DFT results

Ta3Ru2CN4 in P3m1, #156 | WC | cell volume V (10 atoms) 105.9 Å³ | volume per atom 10.59 Å³